First-principles data

- ordered Hf0.5Zr1.5C (No. 166): r²SCAN+rVV10 mean atomic volume 17.1 A^3/atom
- monolayer ZrNCl supported on RuAl(110): r²SCAN+rVV10 energy per unit area to separate the interface into unrelaxed slabs 0.370 J/m^2, equilibrium interlayer distance deq 3.11 Å, work function Φ of the contact 4.83 eV, vacuum level with the sheet relative to that without it -0.106 eV
- Nb3CoAl3Si2 (No. 189): r2SCAN average Bader charge of Nb 0.79 e, average Bader charge of Co -3.18 e, average Bader charge of Al 1.70 e, average Bader charge of Si -2.15 e
- Hg2Sb2O7 (No. 15): r2SCAN magnetic moment per atom 0.00 Bohr magnetons per atom
- ScAl7N8 (Cm), Cr on Sc's site: HSE06 E(+1/+2) - E_VBM 0.47 eV, E_CBM - E(+1/+2) 4.91 eV, E(0/+1) - E_VBM 2.84 eV, donor ionization energy (0/+1) 2.54 eV, acceptor ionization energy (-1/0) 3.87 eV, E_CBM - E(-1/0) 1.51 eV
- CdZn3O4 (Pmn21), Li on Zn's site, site 4b at 0.25 0.34 0.5, in the growth that favours it most: r²SCAN with HSE06 band edges defect formation energy ΔHD,q (q = +1, EF = EV) 2.08 eV, defect formation energy ΔHD,q (q = 0, EF = EV) 1.90 eV, defect formation energy ΔHD,q (q = -1, EF = EV) 2.04 eV
- NiUO4 (No. 74): r²SCAN+U mass per unit volume 8.26 g/cm^3, E_compound − E_competing phases 5 meV/atom
- BaMgIn3 (No. 119): MACE-MPA-0 (machine-learned potential) (remark: without LO-TO splitting) ω_max(Γ) 169 cm⁻¹
- Au7Cu (No. 225): r2SCAN mass per unit volume 17.71 g/cm^3, nearest-neighbor distance averaged over all atoms 2.881 Å, unit-cell parameter a 8.148 Å, average distance from the Au site to its 12 nearest neighbors 2.881 Å
- amorphous Zr19.3Si7.7Ti6.3O66.7: r²SCAN+rVV10 (remark: a learned potential made the glass) harmonic cV at 100 K 0.199 J g⁻¹ K⁻¹, harmonic cV at 150 K 0.315 J g⁻¹ K⁻¹, harmonic cV at 200 K 0.407 J g⁻¹ K⁻¹, harmonic cV at 250 K 0.477 J g⁻¹ K⁻¹, harmonic cV at 300 K 0.530 J g⁻¹ K⁻¹, harmonic cV at 400 K 0.601 J g⁻¹ K⁻¹
- GaN (No. 36): r2SCAN mass per unit volume 6.080 g/cm^3, nearest-neighbor distance averaged over all atoms 1.949 Å, mean Ga–neighbor distance (4 nearest neighbors) 1.951 Å [measured: GaN (P63mc): density 6.1 g/cm³ (298 K)]
- ordered PbSe0.8Te0.2 (No. 160): r2SCAN lowest zone-center optical phonon frequency (negative if imaginary) 25.90 cm⁻¹
- β-(In0.25Ga0.75)2O3/β-Al0.75In0.25GaO3, strained to β-In0.25Ga1.75O3 (001): a dielectric-dependent hybrid + SOC (remark: this method failed a lab check: barrier for holes) valence-band offset (first layer minus the second layer) 0.0884 eV
- Ag2UO2(SeO3)2 (No. 14): r2SCAN principal component of the electric field gradient at the uranium site 93.6 ×10²¹ V/m², EFG asymmetry parameter η at the U site 0.15
- CdHg2S3 (No. 44): vdW-DF3-opt2 (remark: doubtful: it includes the strain energy of another functional's geometry) formation energy per atom -0.38 eV atom⁻¹
- Pd4Au4In (I4/mmm): r2SCAN shear modulus 41.2 GPa, Young's modulus E 114 GPa, Poisson coefficient 0.38, mass per unit volume 14.8 g/cm^3, incompressibility K 158 GPa, universal anisotropic index 0.95
- La5Ni6In11 (Cmmm): r2SCAN ħω_p 2.02 eV, square root of the mean-square Fermi velocity 3.28 ×10⁵ m/s, product of electrical resistivity ρ and carrier mean free path λ 43.3 ×10⁻¹⁶ Ω m², lowest Drude plasma frequency 1.29 eV, plasma frequency along the direction where it is highest 2.97 eV, ρ × λ (best axis) 22.5 ×10⁻¹⁶ Ω m²
- TiO2 (No. 180): PBEsol (remark: doubtful) orientationally averaged effective hole mass (harmonic average) 1.694 m₀ [measured: TiO2 (anatase, I41/amd): hole mass 0.8 m_e (298 K)]
- Zr2Ni2Sn (No. 65): r2SCAN abs(CQ) for Ni 28.8 MHz, highest zero-field quadrupole resonance frequency of the Ni nuclei 14.6 MHz, principal component of the electric field gradient at the tin site -15.2 ×10²¹ V/m², EFG asymmetry parameter η at the Sn site 0.92
- Sr2TiO(PO4)2 (No. 9), N_O defect, Wyckoff 4a (0.38, 0.13, 0.29), at the chemical potential limit that most favors the defect: r²SCAN with HSE06 band edges defect formation energy ΔHD,q (q = +3, EF = EV) -1.89 eV, defect formation energy ΔHD,q (q = +2, EF = EV) -1.50 eV, defect formation energy ΔHD,q (q = 0, EF = EV) 2.37 eV, defect formation energy ΔHD,q (q = -1, EF = EV) 4.25 eV
- ordered HgTe0.25S0.75 (No. 31): r²SCAN+rVV10 formation energy per atom -0.18 eV atom⁻¹
- Ti3Cu (No. 223): r2SCAN mass per unit volume 5.58 g/cm^3, E_compound − E_competing phases 37 meV/atom, cohesive energy per atom 4.54 eV atom⁻¹, total density of states (TDOS) at EF 1.10 per eV per atom
- W2N (P63/mmc): r2SCAN shear modulus 141 GPa, Young's modulus E 376 GPa [measured: W2N (fcc, Fm-3m): Young's modulus 388 GPa (N-deficient film, residual compressive stress 1.78 GPa)]
- UCr2 (No. 227): HSE06 mean atomic volume 14.3 A^3/atom